According to DFT (r2SCAN), PdRh$_{4}$Ti$_{5}$ (#47) has a distance to the convex hull of 22 meV/atom, a cohesive energy (E$_{coh}$) of 5.67 eV/atom, a N(E$_{F}$) of 0.95 per eV per atom, a γ$_{band}$ of 22.3 mJ/(mol K²) and a crystallographic density D$_{x}$ of 8.43 g/cm^3.